First-principles data

| crystal | space group | theory | energy above hull [meV/atom] | cohesive energy [eV/atom] | density [g/cm³] |
|---|---|---|---|---|---|
| In2SiS3 | P-1 | r2SCAN+rVV10 | 90 | 3.79 | 3.91 |